{"formula": "monoclinic Ba2Cu4Zn5", "sg": "C2/m", "xc": "r2SCAN meta-GGA", "energy above hull [meV/atom]": 91, "cohesive energy [eV/atom]": 2.54, "states at Fermi level [per eV per atom]": 0.43, "unenhanced Sommerfeld coefficient [mJ/(mol K²)]": 11.1, "density [g/cm³]": 6.38}